First-principles data

According to PBE, Fe2CrGe (I4/mmm) has a magnetic moment of 0.00 μB/formula unit.

At the r2SCAN level, Y5Ni3 (Cmcm, No. 63) (remark: the magnetic order is undecided) shows a magnetic moment of 0.97 μB/formula unit.

At the PBEsol level, CoAlRuCu (I4/mmm, No. 139) (remark: another spin order may be lower) shows a magnetic moment of 1.57 μB/formula unit.

At the r2SCAN level, orthorhombic ruthenium ditelluride shows a magnetic moment of 0.00 μB/formula unit.

According to r2SCAN, Ni3AgN (Pm-3m, No. 221) has a magnetic moment of 1.24 μB/formula unit.

According to r2SCAN, barium magnesium pyrophosphate (BaMgP2O7) (P2_1/c, No. 14) has a magnetic moment of 0.00 μB/formula unit.

According to PBEsol, ZrV17B36 (P6/mmm, No. 191) has a magnetic moment of 0.00 μB/formula unit.

At the r2SCAN+U+rVV10 level, RbKMnI4 (P2_1/m, No. 11) shows a magnetic moment of 0.00 μB/formula unit.

At the LDA+U level, CrGa2Te4 (P-3m1, No. 164) shows a magnetic moment of 3.82 μB/formula unit.

At the SCAN level, La2NiAlO6 (P4/mmm, No. 123) (remark: another spin order may be lower) shows a magnetic moment of 1.0 μB/formula unit.

According to r2SCAN+rVV10, CdSb2O6 (P-31m, No. 162) has a magnetic moment of 0.00 μB/formula unit.

At the r2SCAN level, Mn4Rh3Te4 (I-42m) shows a magnetic moment of 17.08 μB/formula unit.

According to SCAN, zinc-blende CuCl (F-43m) has a magnetic moment of 0.00 μB/formula unit.

According to r2SCAN, NiPd2Cu (P4/mmm, No. 123) has a magnetic moment of 1.3 μB/formula unit.

According to r2SCAN+U, Ti2GeO5 (P2_1/c, No. 14) has a magnetic moment of 0.00 μB/formula unit.

At the r2SCAN level, V4SiC3 (P6_3/mmc, No. 194) shows a magnetic moment of 0.00 μB/formula unit.